First-principles data

Calculations on FeOCl (Pmmn) with PBE+D3 (remark: D3 may have made this false; in its own antiferromagnetic order) yield a net spin moment of 0.0 μB/atom.
Calculations on the (101) surface of Co3TaTi2 (P4/mmm) (5.5 Å thick film) with r²SCAN+rVV10 yield a work function φ of 3.9 eV.